C$_4$MoZr$_3$ (I4/mmm); hybrid DFT (HSE06); cell volume V 192.7 Å³; number of atoms in the cell 16
AsClHg$_3$I$_2$ (Pm); DFT (r2SCAN); conventional cell volume (7 atoms) 235.3 Å³
HgTe$_4$Zn$_3$ (P3m1); r2SCAN+rVV10; unit cell volume 237.5 Å³; number of formula units Z 1; volume per atom 29.69 Å³
MgSeTe$_2$Zn$_2$ (Cm); DFT (r2SCAN); unit cell volume (24 atoms) 673.3 Å³
CaSi$_2$Zn$_2$ (I4/mmm); DFT (r2SCAN); conventional cell volume (Z = 2) 178.8 Å³; volume per atom 17.88 Å³
KSi2P3 (C2/c); r2SCAN-L; conventional cell volume 2154 Å³; number of formula units Z 16
AlBMo MAB phase (Cmcm); CHGNet 0.3.0 (machine-learned potential) (remark: doubtful: it relaxed to a cell whose proportions differ from the given one's by over 8%); unit cell volume (Z = 4) 144.9 Å³
BiSbO4 (Cmmm); DFT (r2SCAN); unit-cell volume 171.2 Å³; number of formula units Z 2; volume per atom 14.27 Å³
AlFeGa$_4$ (I4/mcm); DFT (r2SCAN); volume of the unit cell (Z = 4) 379.2 Å³
AsSiTe$_2$Ti$_2$ (P$\bar{4}$m2); rev-vdW-DF2; volume of the unit cell 125.0 Å³; number of formula units Z 1
Sr2Mn2OTe2F2 (I4/mmm); HISS; unit cell volume 367.4 Å³; number of formula units Z 2
Ba3TiO5 (P3121); hybrid DFT (HSE06); unit cell volume (Z = 3) 473.3 Å³; volume per atom 17.53 Å³
BaLa3 (R-3m); AM05; unit cell volume (hexagonal axes, Z = 3) 461.7 Å³
CuIn (P6$_3$/mmc); DFT-PBEsol; unit cell volume (4 atoms) 73.06 Å³
InNO$_2$ (P3$_1$21); DFT (r2SCAN); volume of the unit cell 185.2 Å³; number of formula units Z 3
FeRu$_2$V$_5$ (Cmmm); DFT (r2SCAN); unit-cell volume (16 atoms) 204.6 Å³